DFT results

VHfF6 [Fm-3m], neutral F-site vacancy (v_{F}), 32-atom cell | r2SCAN+D3(BJ)-ATM | M_tot per cell: 13 μ_B | maximum spin magnetic moment on a single atom: 2.510 μ_B